DFT results

formula & space group & functional & result \\
\hline
Ga$_{3}$Al$_{2}$PAs$_{4}$ & R3m & GFN1-xTB (tight binding) & unit cell volume (hexagonal axes) 681.9 Å³; number of formula units Z 3 \\
Tl$_{2}$LiAgI$_{2}$Cl$_{2}$ & Pmm2 & hybrid DFT (HSE06) & volume of the unit cell (Z = 1) 264.4 Å³; volume per atom 33.05 Å³ \\
CoPd8 & I4/mmm & MACE-MPA-0 (machine-learned potential) & unit cell volume (18 atoms) 270.9 Å³; volume per atom 15.05 Å³ \\
CaAuZn$_{3}$ & I4mm & DFT (PBEsol) & unit cell volume 187.6 Å³; number of formula units Z 2; volume per atom 18.76 Å³ \\
Ni$_{7}$Rh$_{2}$O$_{10}$ & P-1 & r²SCAN+U & cell volume 186.2 Å³; number of formula units Z 1; volume per atom 9.800 Å³ \\
AlHSe & P3m1 & DFT-LDA & cell volume V (3 atoms) 59.28 Å³; volume per atom 19.76 Å³ \\
YSc2InN4 & I4/mmm & DFT (PBE) & unit cell volume 206.5 Å³; number of atoms in the cell 16 \\
YAgSSe & Cmm2 & PET-MAD-S 1.6 (machine-learned potential) & unit cell volume (16 atoms) 370.9 Å³ \\
HfTi2IrSi4 & Pm & MACE-MPA-0 (machine-learned potential) & volume of the unit cell 119.7 Å³; number of formula units Z 1 \\
BaTaNb$_{2}$O$_{6}$ & Amm2 & DFT-LDA & unit cell volume 251.5 Å³; number of atoms in the cell 20; volume per atom 12.57 Å³ \\
CdZn3S2Se2 & P3m1 & DFT (PBEsol) & unit cell volume 177.0 Å³; number of formula units Z 1 \\
NaBr & P4$_{2}$/mnm & DFT (PBEsol) & cell volume 290.7 Å³; number of atoms in the cell 8 \\
Zr12Sn3VO32 & I-42m & DFT (r2SCAN) & unit cell volume (96 atoms) 1071 Å³; volume per atom 11.16 Å³ \\
Hf$_{4}$Se$_{3}$S & C2 & DFT (r2SCAN) & unit-cell volume 300.8 Å³; number of formula units Z 2 \\
Ca$_{3}$In$_{2}$Sn & Cmmm & r²SCAN+rVV10 & unit cell volume (Z = 2) 334.1 Å³ \\
wurtz-kesterite Li$_{2}$ZnSnSe$_{4}$ & - & RPBE & conventional cell volume (16 atoms) 428.5 Å³; volume per atom 26.78 Å³ \\
CsCl-type AlRu & - & SevenNet-0 (machine-learned potential) & unit-cell volume (2 atoms) 27.19 Å³; volume per atom 13.60 Å³ \\
SrZnAsI & R-3m & vdW-DF3-opt1 & volume of the unit cell (hexagonal axes) 696.7 Å³; number of formula units Z 6 \\
pyrochlore Pt$_{2}$In$_{2}$O$_{7}$ & - & hybrid DFT (HSE06) & volume of the conventional unit cell 985.6 Å³; number of formula units Z 8 \\
Sc$_{3}$InN$_{4}$ & I4/mmm & PET-MAD-S 1.6 (machine-learned potential) & unit cell volume 186.6 Å³; number of atoms in the cell 16 \\
cubic Cs$_{2}$AgInBr$_{6}$ & - & optB88-vdW & cell volume V (40 atoms) 1378 Å³ \\
In$_{4}$P$_{2}$AsSb & R3m & r²SCAN+D4 & unit cell volume (hexagonal axes, 24 atoms) 681.1 Å³ \\
Zr$_{3}$Mn$_{4}$Si$_{4}$ & Immm & DFT (r2SCAN) & volume of the conventional unit cell 342.8 Å³; number of formula units Z 2 \\
Ag$_{2}$PdSn & Pm & DFT (r2SCAN) & conventional cell volume (8 atoms) 142.3 Å³ \\